Compound & Space group & Method & Result \\
\hline
Mg$_3$ZrIr$_4$ & Im$\bar{3}$m, no. 229 & PET-OMat-S (machine-learned potential) & longitudinal speed of sound in a polycrystal 4.657 km/s; transverse speed of sound in a polycrystal 2.539 km/s; elastic Debye temperature 335.8 K \\
Ca$_3$Al$_2$ & C2/c, no. 15 & r²SCAN & absorption of a small sphere in water (400 to 700 nm) 34 μm²/μm³; absorption of a small sphere in water (700 to 1350 nm) 5.1 μm²/μm³ \\